## magnesium cobalt chromium sulfide (Mg₂CoCr₃S₈) (R3̄m), at 300 K
DFT-r2SCAN results
lattice thermal conductivity (a): 20 W/(m K)
lattice thermal conductivity (b): 20 W/(m K)
lattice thermal conductivity (c): 21 W/(m K)

## barium strontium rhenium oxide (Ba₃SrRe₂O₉) (P6₃/m)
DFT-r2SCAN results
mean phonon frequency (Ba): 90 cm-1
mean phonon frequency (Sr): 169 cm-1
mean phonon frequency (Re): 198 cm-1
mean phonon frequency (O): 373 cm-1

## ordered Hf₀.₅Ti₀.₅O₂ (Cmmm)
r2SCAN+U results
volume: 11.5 Å³ per atom

## LuPtP (F-43m)
HSEsol results
volume: 18.5 Å³ per atom

## Al₂InPAs₂ (I4̄m2), at 1 GPa
DFT-r2SCAN results
lowest optical phonon at the zone centre (negative if imaginary): 69.31 cm⁻¹
mean lattice thermal conductivity at 300 K: 22.50 W/(m K)
lattice thermal conductivity across the c axis at 300 K: 26.30 W/(m K)
mean lattice thermal conductivity at 300 K with a single isotope of each element: 22.54 W/(m K)

## thallium niobium vanadium chloride (Tl₂Nb₆VCl₁₈) (R3̄)
r2SCAN+U and HSE06 results
strongest infrared line: 221 cm-1
strongest infrared line's intensity: 1028 km/mol
total infrared intensity: 4035 km/mol
highest polar longitudinal frequency: 350 cm-1

## ScSi on top of Si(110), with segregated Zn
DFT-r2SCAN results
interface energy: 0.93 J/m²

## Cs3BiO (P31), interstitial H
r2SCAN+rVV10, against HSE06's band edges results
defect's donor level, below the conduction-band bottom: 0.96 eV
defect's acceptor level, above the valence-band top: 0.30 eV
defect's deepest level, from the nearer band edge: 0.30 eV
formation energy of interstitial H⁺ at the valence-band top: 0.47 eV

## (001)-oriented CuCaSrGeSi₂ surface (Fmmm), outermost layer a half-occupied layer of Ca, subsurface Ge
DFT-r2SCAN results
surface energy: 1.24 J/m²

## TlYTe4 (P4/nmm)
r2SCAN+rVV10 results
formation energy: -0.77 eV per atom

## aluminum molybdenum oxide (Al₂MoO₆) (P4₂/mnm), F replacing O, site 4f at 0.3 0.3 0
r2SCAN with HSE06 band edges results
remark: further charges may be stable; Its formation energy is below zero at every Fermi level, so either the crystal takes up this defect in bulk, or a competing phase that would limit it isn't listed
zero phonon line (hole capture at charge 0): 1.65 eV
relaxation energy (hole capture at charge 0): 0.77 eV
mean phonon energy (hole capture at charge 0): 84 meV
lower bound on the Huang Rhys factor (hole capture at charge 0): 9.2
classical barrier to nonradiative capture (hole capture at charge 0): 0.25 eV
emission peak if radiative (hole capture at charge 0): 0.88 eV

## InSc₄SiN₂ (P6̄m2)
DFT-r2SCAN results
interband ε2 (0.5 eV): 25
interband ε2 (0.75 eV): 17
interband ε2 (1 eV): 26
interband ε2 (1.25 eV): 40
interband ε2 (1.5 eV): 20
interband ε2 (2 eV): 12

## In6Ag2Ga (P-3m1)
DFT-r2SCAN results
density of states within about 0.2 eV of the Fermi level: 0.368 states/eV per atom

## Fe3Al2Si4 (Cmcm), neutral Si vacancy, site 4c at 0 0.95 0.25, Si-rich
DFT-r2SCAN results
unrelaxed formation energy: 2.23 eV

## hafnium zirconium tantalum nitride (HfZrTa₂N₂) (Imma)
DFT-HSE06 results
formation energy: -1.20 eV per atom

## YNpO4(OH)2 (P-1)
DFT-r2SCAN results
elastic constant (C45): -0.3 GPa
elastic constant (C46): 1.5 GPa
elastic constant (C56): -25.6 GPa

## In₂Sb₂Te₅Se (Pm)
BEEF-vdW results
computed band gap: 0.15 eV

## cesium lithium chromium oxide (Cs₂LiCrO₄) (Cc)
r2SCAN+U shifted to the HSE06 gap results
refractive index at 589 nm (along b): 1.80
refractive index at 589 nm (at 28° from a): 1.88
refractive index at 589 nm (at 29° from c): 1.89

## Fe₂OF₂ (C2/c)
r2SCAN+U results
elastic constant (C11): 169 GPa
elastic constant (C12): 115 GPa
elastic constant (C13): 97.9 GPa
elastic constant (C22): 168 GPa
elastic constant (C23): 91.7 GPa
elastic constant (C33): 131 GPa

## copper gold indium oxide (CuAu₂InO₆) (C2/c), electrons in the conduction band
r2SCAN+SOC results
remark: The undoped crystal's own electrons and holes change the coefficient by 10 μV/K or more up to 10¹⁸ per cm³ at 600 K and up to 10²⁰ at 900 K, and the second set's often at heavier doping and lower temperature too. Those values hang on the gap, and on giving electrons and holes the same relaxation time. r2SCAN usually makes a gap too narrow. HSE06 gives these bands a gap of 1.81 eV
highest power factor over relaxation time (300 K): 16 ×10¹⁰ W/(m K² s)
highest power factor over relaxation time (600 K): 21 ×10¹⁰ W/(m K² s)
highest power factor over relaxation time (900 K): 22 ×10¹⁰ W/(m K² s)

## Ca3Zn2Ge4 (C2/m)
DFT-r2SCAN results
unscreened plasma energy of free electrons: 2.86 eV
least unscreened plasma energy over polarisations: 1.92 eV
lowest plasmon: 14.10 eV
sunlight absorbed by an opaque piece: 53 %
daylight through a 10 nm film: 22 %
width of hyperbolic range: 0.00 eV

## Li3La2NpS6 (C2/m)
DFT-r2SCAN results
formation energy: -2.02 eV per atom

## AlB₃P₃As (Cm)
DFT-PBEsol results
hole mass (harmonic mean over directions): 0.341 m_e

## Nd-Cd-Ga compound NdCdGa (P6̄2m), holes in the valence band
DFT-HSE06 results
Seebeck coefficient at 300 K (doping 1e+18 per cm³): -13 μV/K
Seebeck coefficient at 300 K (doping 1e+19 per cm³): -13 μV/K
Seebeck coefficient at 300 K (doping 1e+20 per cm³): -15 μV/K
Seebeck coefficient at 300 K (doping 1e+21 per cm³): 22 μV/K